First-principles data

Calculations on Ba6Se3TeS2 (space group C2/m) with MS2 (remark: doubtful: it includes the strain energy of another functional's geometry) yield an excess enthalpy over a mechanical mixture of P4/mmm Ba2SeTe and P4/mmm Ba2SeS of 2.071 meV atom⁻¹.